## P-6m2 WC(10-10) on P-4m2 AlInAs2(112) [zincblende (110)]
r2SCAN+rVV10 results
closest atomic contact across the interface: 1.98 Å
dipole-induced potential shift at the interface: 1.18 eV

## Cu2 Ga2 La1 Pd1 (Cmmm, orthorhombic)
r²SCAN results
abs. cross section per particle volume (small sphere in water, 400–700 nm): 21 μm²/μm³
abs. cross section per particle volume (small sphere in water, 700–1350 nm): 5.7 μm²/μm³

## Al3 Cu2 Ni1 Sc1 Zr2 (Amm2, orthorhombic)
r²SCAN results
number of 3d electrons per scandium atom in filled states: 1.8
barycentre of the filled part of the Sc 3d band referenced to the Fermi energy: -1.78 eV
number of 4d electrons per zirconium atom in filled states: 3.2
barycentre of the filled part of the Zr 4d band referenced to the Fermi energy: -1.89 eV
number of 3d electrons per nickel atom in filled states: 8.9
barycentre of the filled part of the Ni 3d band referenced to the Fermi energy: -2.28 eV

## Co1 Cr1 Ti2 (Fm-3m, cubic)
r²SCAN results
remark: doubtful
DOS within ~0.4 eV of E_F: 0.977 states/eV per atom
spin polarisation near the Fermi level: -34.72 %
maximum local spin moment: 2.272 Bohr magnetons

## Cl1 Li4 N1 (R-3m, rhombohedral), biaxially strained by +1% in the (0001) plane, cell otherwise fixed
rev-vdW-DF2 results
total energy per atom referenced to zero strain: 0.870 meV per atom
mean in-plane stress σ_∥ (positive = tensile): 1.058 GPa

## Hg1 Mg1 S4 Zn2 (I-42m, tetragonal), Li in an interstitial position (Li_i)
the study of a defect (r2SCAN, against HSE06's band edges, with one trapped carrier's self-interaction removed) results
defect formation enthalpy at mid-gap E_F under the growth conditions most favourable to the defect: 0.47 eV
midgap interstitial formation energy E_form relative to the elemental phase: -1.55 eV

## Ca1 Ir1 O6 V1 (C2/c, monoclinic)
r²SCAN results
magnitude of e²qQ/h at the V site: 4.92 MHz
highest pure quadrupole resonance frequency of vanadium: 0.995 MHz

## Au2AgZn4 (R-3m), (0001) surface, 20.7 Å film
HSE results
WF: 4.07 eV

## Cl4 O2 Tl2 U1 (C2/m, monoclinic)
HSE results
calculated smallest valence-to-conduction band separation at the same k-point: 3.53 eV
calculated band gap with SOC: 3.19 eV
calculated SOC-corrected minimum direct gap: 3.23 eV

## Al3 Au1 Sr1 (I4mm, tetragonal)
r²SCAN results
density of electronic states at ε_F: 0.35 per eV per atom

## B1 O3 Rh1 (R-3c, rhombohedral)
r²SCAN results
κ_L along a at room temperature (BTE, r2SCAN): 65.61 W/mK
κ_L along b at room temperature (r2SCAN, phonon BTE): 65.61 W/mK
phonon thermal conductivity along the c axis at room temperature from r2SCAN Boltzmann transport calculations: 58.21 W/mK
cutoff MFP giving half of the total lattice thermal conductivity at room temperature by the BTE with the r2SCAN meta-GGA: 153.6 nm
isotopically pure average lattice thermal conductivity at room temperature (r2SCAN, BTE): 63.46 W/mK
four-phonon contribution to the total scattering rate of heat-carrying phonons at room temperature (BTE, r2SCAN): 3.0 %

## O20 Sb12 Ti1 (I23, cubic)
r²SCAN results
interband spacing to the next-higher band at the electron band edge: 0.00 eV
closest approach in energy of the top valence band to the next lower band around the VBM: 0.00 eV
effective hole mass m_h* along the direction of smallest mass: 1.68 m0
largest principal effective mass of holes: 1.68 m0
energy separation between the VBM and the opposite-spin valence band edge: 0.00 eV
splitting between the top two valence bands at the VBM: 0.00 eV